Simulation summary

When C4H10CaN2O10 in C2/c is calculated with r²SCAN+SOC, the valence-band spin splitting is 0.00 meV, the valence-band spin-splitting constant is 0.00 eV Å, the conduction-band spin splitting Δ_c is 0.00 meV and the CB spin-splitting coefficient α is 0.00 eV Å.
We ran r²SCAN with HSE06 band edges on Mg on the Dy site in Li3DySb2 in P-3m1, trigonal (remark: 4f levels left out) and found that its E(0/-1) - E_VBM is 0.01 eV and its E_CBM - E(0/-1) is 0.12 eV.
We ran DFT-r2SCAN on ScTe in P63/mmc, hexagonal (absolute temperature 600 K) (remark: metallic, and in good metals electrons carry most of the heat; by r2SCAN, their part is 9 W/(m K) at 300 K; the lattice part leaves out scattering by electrons, so may be too high) and found that its phonon thermal conductivity along the a axis is 2.1 W/(m K), its b-direction phonon thermal conductivity k_ph is 2.1 W/(m K) and its c-axis phonon thermal conductivity k_ph is 3.2 W/(m K).
When Nb2NiS5 in Cmcm, orthorhombic is calculated with r²SCAN+rVV10, the Ni 3d PDOS at E_F (states/eV/Ni atom) is 0.20, the Nb 4d PDOS at E_F (states/eV/Nb atom) is 0.28 and the S 3p PDOS at E_F (states/eV/S atom) is 0.066.
When CdAs2 in I4122, tetragonal (ε_biax = +2% in the (110) plane) is calculated with DFT-PBEsol, the median of the energy distribution of optical transitions is 2.694 eV, the elastic strain energy is 5.649 meV per atom and the average in-plane stress (tensile positive) is 1.896 GPa.
When Sr3Al2Ge4 in C2/m, monoclinic is calculated with DFT-r2SCAN, the shear modulus is 26.7 GPa, the Young modulus is 67.4 GPa, the Poisson's ratio ν is 0.26, the mass per unit volume is 4.42 g/cm^3, the bulk modulus −V(∂P/∂V) is 46.2 GPa and the universal anisotropy is 0.52.
We ran DFT-r2SCAN on TiW2Ru5B2 in P4/mbm, tetragonal and found that its principal EFG component V_zz at the B site is -0.27 ×10²¹ V/m², its (V_xx − V_yy)/V_zz at the B site is 0.41, its magnitude of e²qQ/h at the B site is 0.264 MHz and its highest nuclear quadrupole resonance frequency of boron is 0.136 MHz.
We ran r²SCAN+U on K2Cr(CO3)(PO4) in P21/m, monoclinic and found that its effective mass of electrons is 1.50 m_0.
When V2RhPt9 in P4/mmm, tetragonal is calculated with DFT-r2SCAN, the magnetic moment on the vanadium atom is 1.51 μB and the magnetic moment on the rhodium atom is -0.45 μB.
When ordered PbGe0.25Sn0.75 in Cmm2, orthorhombic is calculated with DFT-r2SCAN, the lattice parameter a is 9.319 angstrom, the cell length b is 9.419 angstrom, the unit-cell edge length c is 6.721 angstrom, the mass per unit volume is 7.080 g/cm^3, the mean NN distance is 2.806 angstrom and the minimum distance from Pb to its nearest neighbors is 2.789 angstrom.
When LiBiO2 in P4/nmm is calculated with DD-RSH-CAM, the calculated band gap is 1.93 eV.
When Cs3Mo2Br9 in P63/mmc, hexagonal (absolute temperature 300 K) is calculated with r²SCAN+U+rVV10, the intragrain lattice thermal conductivity along a for a grain size of 100 nm is 0.36 W/(m K), the b-axis lattice thermal conductivity of a single 100 nm grain is 0.36 W/(m K) and the phonon thermal conductivity in the c direction inside one 100 nm grain is 0.39 W/(m K).